Calculated properties

[DFT (r2SCAN)] SnRh3Sr2 (space group R-3m), Sr-site Ba (BaSr), 1 of 8 replaced: density of states within about 0.4 eV of the Fermi level = 0.559 states/eV per atom